First-principles data

Within DFT-PBEsol, Hf3SbTe3 [P63/m, no. 176] is found to have a total magnetic moment of 0.00 μB per formula unit.
Within r2SCAN+rVV10, cadmium tetraphosphide [P21/c, no. 14] is found to have a net moment of 0.00 μB/formula unit.
Within hybrid DFT (HSE06), TlIn2GaTe4 (thallium indium gallium telluride) [I222, no. 23] is found to have a net magnetic moment of 0.00 μB per formula unit.
ZrTi2Ga2 [P4/mbm] was studied in DFT (r2SCAN), where its magnetic moment per formula unit equals 0.00 μB.
Within HSEsol, BaAg2SiTe4 [I-42m] is found to have a net magnetic moment of 0.00 μB/formula unit.
Within DFT (r2SCAN), ZrSnGe2 (zirconium tin germanide) [P21/c, no. 14] is found to have a magnetic moment per formula unit of 0.00 μB.
Within DFT (r2SCAN), ClF19GeIn3P3 [P1, no. 1] is found to have a net moment of 0.00 μB/formula unit.
Pb3Ge2O10 [C2/m] was studied in DFT (r2SCAN), where its magnetic moment equals 0.00 μB/formula unit.